Computed values

* tetragonal iron platinum (100)/tetragonal HgCdTe2(100) [zincblende (110)] stack: r2SCAN+rVV10 (remark: this method failed a lab check: work of separation) separation work 1.99 J/m²
* HfPtAl5 in P4/mmm: r²SCAN hyperbolic window width 0.00 eV, mean ε2 over 800–2500 nm (interband only, no Drude term) 28
* Rb4FeSbCl12 in P4/mmm: r2SCAN+U+rVV10 size of the spin moment per iron atom with spin-orbit interaction included 4.07 Bohr magnetons
* TaWMoP3 in R3, Zr_Ta defect, substitution level 1/4: r²SCAN substitution energy -0.6 eV
* AlRh2Si in P4/mmm: GGA-PBEsol bulk modulus 218 GPa
* TiCl2 in Fmm2, two-dimensional (2D) nanosheet, 3-layer: rev-vdW-DF2 conduction band minimum below the vacuum level 3.6 eV
* MoNiAl2 in Fm-3m, (001) biaxial strain, ε = +1%: EAM (force field) lowest optical phonon frequency at Γ (imaginary shown as negative) 162.8 cm⁻¹
* MnGeTe3 in R-3, two-dimensional (2D) nanosheet, thickness 1 layer: rVV10 cleavage energy 0.4 J/m²
* AgMgCo2F8 in Amm2: r2SCAN+U single-crystal elastic constant C11 179 GPa, single-crystal elastic constant C12 77.1 GPa, single-crystal elastic constant C13 91.0 GPa, single-crystal elastic constant C22 194 GPa, single-crystal elastic constant C23 25.5 GPa, single-crystal elastic constant C33 205 GPa
* B82-Zr2Al in P63/mmc: r²SCAN shear modulus μ 59 GPa, Young's modulus 149 GPa
* K2AgNpCl8 in P2/m: r2SCAN+U net magnetization 0.2 μB per atom
* (100)-oriented Y3InS6 surface in Pnnm: r²SCAN surface ionization energy 6.0 eV
* Ti2TaNi2Al5 in P4/mbm: r²SCAN size of the Ta NMR quadrupolar coupling CQ 403 MHz, highest NQR transition frequency for Ta 86.3 MHz, EFG tensor eigenvalue Vzz for Ni -3.10 ×10²¹ V/m², asymmetry parameter η of the Ni EFG tensor 0.39, size of the Ni NMR quadrupolar coupling CQ 12.1 MHz, highest NQR transition frequency for Ni 6.22 MHz
* AlB4NAs4 in R3m, pressurized to 5 GPa: HSE mean atomic volume 13 Å3/atom
* SrCdBiF in P4/nmm: r2SCAN+rVV10 shifted to the HSE06 gap no(589 nm) 4.53, refractive index for 589 nm light polarised parallel to the c-axis 3.60
* Hf2IrPt in Cmcm: r²SCAN density of states at the Fermi level with spin-orbit coupling 0.47 per eV per atom, cohesive energy per atom with spin-orbit coupling (SOC) 6.96 eV/atom
* ullmannite-type IrSbSe in P213: r2SCAN + spin-orbit coupling intrinsic S at T = 900 K (DOS scattering model) 527 uV/K
* ScV0.25P0.75O4 in I41/amd, random-alloy phase: r²SCAN average V–O nearest-neighbor distance 1.69 Å, average P–O nearest-neighbor distance 1.54 Å
* cubic TiW(111) [bcc (111)]/hexagonal zinc sulfide (0001)A [4H polytype] stack: r2SCAN+rVV10 (remark: this method failed a lab check: work of separation) separation work 2.34 J/m²
* Mo2N in Pmm2: r²SCAN average Mo Bader charge 0.75 e, average N Bader charge -1.49 e
* Ba2CuMgMo2F14 in C2/c: r2SCAN+U E_form -3.2 eV/atom
* Sr6ZrO8 in Fm-3m, V_Sr defect: HSE double acceptor level (-/2-) above Ev 1.11 eV, double acceptor level (-/2-) below Ec 4.19 eV
* WO2Cl2 in Pmc21, O_i defect, atomic chemical potentials pinned by the products of host decomposition: r2SCAN+rVV10 with HSE06 band edges (remark: further charges may be stable) formation energy E_f of the defect with charge 0 for a Fermi level at the top of the valence band 3.97 eV
* C4H7N8NaO3 in P-1: r2SCAN+rVV10 energy above the hull (EAH) 183 meV atom⁻¹, E_coh per atom 4.54 eV/atom, ρ_calc 1.83 g/cc
* SrY2In2 in P4/mbm: r²SCAN resistivity–mean free path product along the worst axis 58.3 ×10⁻¹⁶ Ω m², transport spin polarization Pt -18 %
* Sr2CoIrO6 in P-1: r2SCAN+U and HSE06 low-frequency dielectric constant 20
* Ca4Te3Se in P-4m2: r2SCAN+rVV10 mean atomic volume 36 Å3/atom
* V3WAl2C2 in P3m1: r²SCAN (remark: metallic, and in good metals electrons carry most of the heat) electronic thermal conductivity from the Wiedemann–Franz law at 300 K 36 W m⁻¹ K⁻¹, B/G 1.42, longitudinal sound velocity vL 7.34 km/s, transverse sound velocity 4.42 km/s, average sound velocity 4.89 km/s, TD 633 K, κL,min 1.7 W m⁻¹ K⁻¹
* Ti4NbC4 in I4/m: phonons alone in r2SCAN, at 300 K electronic mean free path ℓ at T = 300 K from r²SCAN, with any spin–orbit coupling correction included 5.0 nm, intrinsic (phonon-limited) resistivity ρe-ph at T = 300 K (r²SCAN plus SOC correction, if any) 32.12 micro-ohm cm
* CsRb(BH4)2 in P-3m1: HSE calculated band gap Eg 7.5 eV
* MgInAlTe4 in I-4, +1% uniaxial deformation along [100]: GGA-PBEsol mean atomic volume 33 Å3/atom
* (100)-oriented BaMnF4 surface in Cmc21, top layer half a plane of BaMnF4, then BaMnF4: r2SCAN+U surface energy σ 0.6 J/m²